DFT results

Task: estimate the r2SCAN+rVV10 result for Ba3Au4Sb4 (Immm).
Answer: Ba 5p orbital occupancy per atom 6.0, band center ε_5p − EF of occupied Ba states -13.77 eV, Au 5d orbital occupancy per atom 9.7, band center ε_5d − EF of occupied Au states -4.68 eV, Sb 5s orbital occupancy per atom 1.8 and band center ε_5s − EF of occupied Sb states -9.25 eV